compound	space group	theory	result
antimony triselenide (Sb2Se3)	Pnma, #62	LDA	unit cell volume 522.4 Å³; number of formula units Z 4
MnP-type chromium phosphide	-	PBEsol	unit cell volume (8 atoms) 93.81 Å³; volume per atom 11.73 Å³
Ca2PbTiO6	I4/m, #87	PET-OMat-S (machine-learned potential)	unit cell volume 258.7 Å³; number of atoms in the cell 20
ZrTaV4	F-43m, #216	r2SCAN	unit cell volume 376.8 Å³; number of atoms in the cell 24
Ca2MgCu4Ge3	P-4m2	r2SCAN	unit cell volume 176.5 Å³; number of formula units Z 1
Zr3Ir2RhIn3	P-62m	HSE06	cell volume V (9 atoms) 167.1 Å³; volume per atom 18.57 Å³
BSiGeP	Cc	MS-PBEl	cell volume 257.5 Å³; number of formula units Z 4
In4AuCu	I422	r²SCAN+SOC	volume of the unit cell (Z = 2) 249.7 Å³